lead yttrium nitride (PbY3N2) in P6_3/mmc; the Boltzmann equation for a metal (on r2SCAN's electron-phonon coupling, with PBEsol's spin-orbit correction); electron λ_mfp (300 K, r2SCAN, any SOC correction applied) 11.9 nm; phonon-limited electrical resistivity at room temperature 23.68 μΩ cm; ρ(300 K) for 8 nm × 8 nm wire (r2SCAN, SOC-corrected where applicable) 31.2 μΩ cm; τ_Drude (300 K, r2SCAN, SOC-corrected where applicable) 17.3 fs; resistivity anisotropy ρ_max/ρ_min (r2SCAN, with any spin-orbit correction) 13.84; r2SCAN electron-phonon resistivity at room temperature in the lowest-resistivity direction, including any SOC correction 16.36 μΩ cm
titanium nitride (Ti4N5) in I4/m; phonons alone in r2SCAN, at 300 K; electron λ_mfp (300 K, r2SCAN, any SOC correction applied) 2.9 nm; resistivity due to phonon scattering at room temperature, calculated with the r2SCAN functional and any correction for spin-orbit interaction 76.22 μΩ cm